crystal, space group, theory, magnetisation [T], spin polarisation at Fermi level [%]
Y2CuAs, Amm2, r²SCAN, 0.12, 6